DFT results

[r2SCAN] Ba₂CoNi₄Si₄ (C2/m, #12) (remark: the magnetic order is undecided): magnetic moment = 0.53 μB per formula unit
[r2SCAN] CsK₂Mg₄Ga₄(NO)F₂₄·H₂O (P1, #1): magnetic moment = 0.00 μB per formula unit